Calculated properties

## Bi9Sb4As3 in R3m
r2SCAN+rVV10 results
mean atomic volume: 31.6 Å^3/atom

## CaMg₂Bi₂ in P3̄m1, hole trapped by its own lattice distortion
r2SCAN+rVV10 results
remark: no self-trapped carrier was found
self-trapping energy: 0.00 eV